Computed values

r2SCAN run on intermetallic HfTiNiRh (space group F-43m, no. 216) finished: Hf 5d orbital occupancy per atom = 3.0, normalized first moment of the occupied Hf 5d projected density of states about E_F = -3.09 eV, Ti 3d orbital occupancy per atom = 2.8, normalized first moment of the occupied Ti 3d projected density of states about E_F = -2.32 eV, Ni 3d orbital occupancy per atom = 8.8, normalized first moment of the occupied Ni 3d projected density of states about E_F = -2.26 eV
r2SCAN+rVV10 with HSE06 band edges run on magnesium cadmium zinc telluride (MgCd2ZnTe4) (space group I-4, no. 82), Li on the Cd site, Wyckoff 2c, x = 0, y = 0.5, z = 0.25, in the chemical potential limit that most favors the defect finished: formation energy at the VBM for charge state +1 = 1.35 eV, formation energy at the VBM for charge state 0 = 1.09 eV, formation energy at the VBM for charge state -1 = 1.19 eV
HSE06 run on intermetallic Mg2ZnGa5 (space group Cmmm, no. 65) finished: heat of formation = -0.1 eV per atom
r2SCAN run on intermetallic Mg2TiSn (space group P4/mmm, no. 123) finished: density of states within about 0.4 eV of the Fermi energy = 0.591 states/eV per atom